{"compound": "C11H10Cl2CuIN2S2", "space_group": "P-1, No. 2", "method": "r2SCAN+rVV10", "formation energy per atom [eV per atom]": 0.0}
{"compound": "LaRhSb2", "space_group": "P4/nmm", "method": "r²SCAN", "formation energy per atom [eV per atom]": -1.0}
{"compound": "Na2BaTa2O7", "space_group": "I4/mmm", "method": "r²SCAN", "formation energy per atom [eV per atom]": -2.9}
{"compound": "YW15Ru48", "space_group": "Fmm2, No. 42", "method": "r²SCAN", "formation energy per atom [eV per atom]": 0.0}
{"compound": "CrCu3", "space_group": "I4/mmm, No. 139", "method": "LDA", "formation energy per atom [eV per atom]": 0.3}
{"compound": "CaMg3Sc2Ag6", "space_group": "I4mm, No. 107", "method": "r2SCAN+D3(BJ)-ATM", "formation energy per atom [eV per atom]": -0.2}
{"compound": "Ca4BiS2Br", "space_group": "I4/mmm", "method": "BEEF-vdW", "formation energy per atom [eV per atom]": -1.7}
{"compound": "ZrGa12", "space_group": "Fm-3m, No. 225", "method": "LDA", "formation energy per atom [eV per atom]": 0.3}